Q: What does r2SCAN give for Sn3InAu4 [P2/c, No. 13]?
A: The Au 5d partial density of states at the Fermi level per eV per Au atom is 0.084, the In 5s partial density of states at the Fermi level per eV per In atom is 0.13, the In 5p partial density of states at the Fermi level per eV per In atom is 0.43, the Sn 5s partial density of states at the Fermi level per eV per Sn atom is 0.072 and the Sn 5p partial density of states at the Fermi level per eV per Sn atom is 0.59.

Q: What does r2SCAN give for Zr2HfSc6 [C2/m, No. 12]?
A: The Sc 3d partial density of states at the Fermi level per eV per Sc atom is 0.84, the Hf 5d partial density of states at the Fermi level per eV per Hf atom is 1.15 and the Zr 4d partial density of states at the Fermi level per eV per Zr atom is 1.18.